Calculated properties

Q: What does DFT-r2SCAN give for U2Ti (P6/mmm)?
A: The unit-cell volume (3 atoms) is 54.39 Å³.

Q: What does DFT-PBE give for Sc2Ga2AlN5 (I4mm)?
A: The cell volume is 206.6 Å³ and the number of atoms in the cell is 20.

Q: What does DFT-r2SCAN give for Yb3Si5 (P-62m)?
A: The unit cell volume is 158.2 Å³, the number of atoms in the cell is 8 and the volume per atom is 19.77 Å³.

Q: What does DFT-r2SCAN give for SnO2 (C2/m)?
A: The cell volume (Z = 8) is 336.5 Å³.